{"compound": "NbRu4Al3", "space_group": "P4/mmm", "method": "OFR2", "cell volume [Å³]": 110.3, "number of atoms in the cell": 8, "volume per atom [Å³]": 13.79}